compound; space group; system; functional; calculated E_g (direct) [eV]
Ge2 Hf2 Ni1 Pt1; #160; in the Ti₂PtNiGe₂ lattice; GW (G0W0@r2SCAN); 1.769
Ba3SrZn2O6; C2; -; HSE; 2.263